Computed values

MACE-MPA-0 (machine-learned potential) predicts that cubic perovskite SrSnO3 has a unit cell volume (5 atoms) of 69.38 Å³.